chalcopyrite MnGeAs2
functional: DFT-r2SCAN
remark: in its own antiferromagnetic order
magnetic moment: 0.00 μ_B/atom

Ti2PbO6 (space group C2/m)
functional: DFT-HSE06
magnetic moment: 0.00 μ_B/atom

NbMn2MgO6 (space group P1)
functional: HSE12
magnetic moment: 0.10 μ_B/atom

Cs3RbPb2Sn2 (space group P23)
functional: r²SCAN+rVV10
magnetic moment: 0.00 μ_B/atom

Zn2GeON2 (space group I-4m2)
functional: DFT-r2SCAN
magnetic moment: 0.00 μ_B/atom

SnClF (space group Pnma)
functional: rev-vdW-DF2
magnetic moment: 0.00 μ_B/atom

NaMn3(CO3)4 (space group R32)
functional: r²SCAN+U
remark: the magnetic order is undecided
magnetic moment: 0.70 μ_B/atom

Cu2CeLa3O8 (space group Amm2), at 4 GPa
functional: DFT-PBEsol
magnetic moment: 0.00 μ_B/atom

VCoRbF6 (space group C2/c)
functional: r²SCAN+U
magnetic moment: 0.11 μ_B/atom

Cu2Zn2O3 (space group P2)
functional: DFT-r2SCAN
magnetic moment: 0.00 μ_B/atom

NiMgLa2O6 (space group C2/m)
functional: r²SCAN+U
magnetic moment: 0.00 μ_B/atom

Pd8BaO16 (space group Pc)
functional: DFT-r2SCAN
magnetic moment: 0.08 μ_B/atom

MnMg4B10 (space group P6/mmm)
functional: DFT-r2SCAN
magnetic moment: 0.00 μ_B/atom

AlAuNbTi (space group Pmmm)
functional: DFT-r2SCAN
magnetic moment: 0.00 μ_B/atom

Nb2SrO6 (space group Pbcn)
functional: DFT-HSE06
magnetic moment: 0.00 μ_B/atom

CdGaSbS (space group R3m)
functional: DFT-HSE06
magnetic moment: 0.00 μ_B/atom

Ru5FeNb2B2 (space group P4/mbm)
functional: DFT-r2SCAN
magnetic moment: 0.00 μ_B/atom

Y3OsO7 (space group C2221)
functional: DFT-r2SCAN
magnetic moment: 0.00 μ_B/atom

TiFeTe2 (space group Pmna)
functional: r²SCAN+rVV10
magnetic moment: 0.00 μ_B/atom

Cu5Mg (space group F-43m)
functional: DFT-r2SCAN
magnetic moment: 0.00 μ_B/atom

Mn2CoZn2LiO8 (space group Cmc21)
functional: r²SCAN+U
magnetic moment: 0.00 μ_B/atom

PtMn3Nb2 (space group P63/mmc)
functional: DFT-r2SCAN
magnetic moment: 0.00 μ_B/atom

Zn3WN4 (space group Pmm2)
functional: DFT-HSE06
magnetic moment: 0.00 μ_B/atom

Ir24Ge2O3 (space group P-1)
functional: DFT-r2SCAN
magnetic moment: 0.00 μ_B/atom